Calculated properties

## YNpBr6 in C2
r2SCAN+rVV10 results
E_vac − E_CBM (monolayer): 3.91 eV
single-layer total magnetization: 4 μB per formula unit
monolayer thickness excluding van der Waals radii: 3.26 Å
bulk interlayer spacing: 6.33 Å
nearest atom-pair distance across the interlayer gap: 3.84 Å